According to r²SCAN+rVV10, amorphous Ta33Nb30Ti25Ga12 oxide (remark: a learned potential made the glass) has a dens. of 5.36 g/cm^3.

At the hybrid DFT (HSE06) level, RbPt4O8 (space group R-3m) shows a mass per unit volume of 7.26 g/cm^3 and an energy relative to competing phases of 66 meV per atom.

At the DFT (r2SCAN) level, CaBi2IrO8 (space group Cmmm) shows a mass per unit volume of 7.88 g/cm^3.

At the DFT (r2SCAN) level, TiMo5 (space group P4/mmm) shows a mass per unit volume of 9.327 g/cm^3, an avg. NN distance r_NN of 2.715 Å, a lattice constant a of 3.146 Å, a unit-cell parameter c of 9.493 Å and a mean Ti-site bond distance (CN = 8) of 2.755 Å.

According to DFT (r2SCAN), Ti4O3N (space group Pm-3m) has a mass per unit volume of 5.44 g/cm^3, an energy relative to competing phases of 206 meV per atom, a cohesive energy of the solid of 6.38 eV/atom and a total DOS at the Fermi energy of 0.58 per eV per atom.

At the r²SCAN+D3(BJ) level, WNb3SSe7 (space group P3m1) shows a mass per unit volume of 6.757 g/cm^3, an avg. NN distance r_NN of 2.558 Å, a lattice constant a of 3.401 Å, a unit-cell parameter c of 25.70 Å and a mean Nb-site bond distance (CN = 6) of 2.569 Å.

At the r²SCAN+U level, Ba2PrV3O11 (space group P21/c) shows a mass per unit volume of 4.66 g/cm^3 and an energy relative to competing phases of 7 meV per atom.

At the DFT (r2SCAN) level, TaVGe (space group P4/nmm) (remark: elastically unstable) shows a mass per unit volume of 11.1 g/cm^3.